DFT results

1. SnTi₂BaO₆ [R3m]: r2SCAN V/N 12.9 Å³/atom
2. KCaBe4As4 [Cmmm]: r2SCAN mean interband contribution to Im ε between 800 and 2500 nm 1.5, average C_abs/V of a small sphere in water (λ = 700–1350 nm) 21.6 μm² per μm³, average C_abs/V of a small sphere in water (λ = 400–700 nm) 2.5 μm² per μm³